compound; symmetry; functional; remark; result
SrSnRhO4; I4mm, No. 107; PBEsol; -; conventional cell volume (14 atoms) 183.5 Å³
KBaFe3Co3; Amm2; r²SCAN; -; "volume of the conventional unit cell 370.9 Å³; number of atoms in the cell 16; volume per atom 23.18 Å³"
strontium nickel tungstate; I4/m, No. 87; PBEsol; -; conventional cell volume (Z = 2) 240.9 Å³
Co2NiIr2Al5; Cm, No. 8; MACE-MPA-0 (machine-learned potential); -; "unit cell volume 253.7 Å³; number of formula units Z 2"
open-framework silicon (Si24); -; SevenNet-0 (machine-learned potential); -; "unit-cell volume 528.4 Å³; number of atoms in the cell 24; volume per atom 22.01 Å³"
Cu2MgInSe4; I-4, No. 82; r²SCAN; -; "volume of the conventional unit cell 381.3 Å³; number of atoms in the cell 16"
ZrWC2; P-6m2, No. 187; PBEsol; -; "volume of the conventional unit cell (Z = 1) 46.04 Å³; volume per atom 11.51 Å³"
Sc4ZrCu5; P4/mmm, No. 123; MACE-MPA-0 (machine-learned potential); -; volume of the unit cell (10 atoms) 173.6 Å³
CaMn2O3; Immm, No. 71; PBEsol; -; "unit cell volume 138.7 Å³; number of atoms in the cell 12"
Hf8C4N; R-3m, No. 166; HSE06; -; conventional cell volume (hexagonal axes, 39 atoms) 586.2 Å³
TiTaCu2; Pmm2; EAM (force field); doubtful: it relaxed to a cell whose proportions differ from the given one's by over 8%; unit cell volume (4 atoms) 59.16 Å³
NiRu2Si2; Pmma, No. 51; r²SCAN; -; volume of the conventional unit cell (Z = 2) 136.1 Å³
SrSnS3; Pnma, No. 62; PBEsol; -; "unit cell volume 443.3 Å³; number of atoms in the cell 20"
Ga2SSe2; Cm; TM; doubtful: the cell isn't fully relaxed; "unit cell volume 232.4 Å³; number of atoms in the cell 10"
Ce2O3; Ia-3; r²SCAN+U; -; unit cell volume (80 atoms) 1416 Å³
L21 MnNi2Si; -; PBEsol; -; cell volume (16 atoms) 177.6 Å³
diplatinum silicide; I4/mmm, No. 139; PET-OMat (a learned potential that was trained on PBE), at its own relaxed structure and not DFT's; -; volume of the unit cell (Z = 2) 94.44 Å³
SnSSe; I212121; MACE-MPA-0 (machine-learned potential); -; "conventional cell volume (12 atoms) 372.5 Å³; volume per atom 31.04 Å³"
Cs2GeClBr3; Immm, No. 71; PET-OMAD-S (machine-learned potential); -; "volume of the unit cell 504.5 Å³; number of atoms in the cell 14"
ZrSn5N8; R-3m; AM05; -; cell volume (hexagonal axes, Z = 3) 557.8 Å³
Ti2PtS4Se2; P3m1, No. 156; LDA; -; "unit cell volume 166.4 Å³; number of atoms in the cell 9; volume per atom 18.49 Å³"
Cd2GeSe4; Ama2, No. 40; r²SCAN; -; "cell volume 787.1 Å³; number of atoms in the cell 28"
zinc-blende gallium(III) arsenide; F-43m, No. 216; PBE; -; "volume of the unit cell (Z = 4) 189.9 Å³; volume per atom 23.73 Å³"
silicon dioxide; C2, No. 5; HSE06; -; "conventional cell volume (24 atoms) 373.1 Å³; volume per atom 15.54 Å³"